First-principles data

When Ta5W17GeSb (space group I4/mmm) is calculated with r2SCAN, the magnetic moment per formula unit is 0.00 μB.